First-principles data

Q: What does BEEF-vdW give for WRuCo₂ [P4/mmm]?
A: The unit cell volume is 50.67 Å³ and the number of atoms in the cell is 4.

Q: What does r2SCAN0 give for yttrium hexaboride [Pm3̄m]?
A: The unit cell volume (Z = 1) is 67.76 Å³.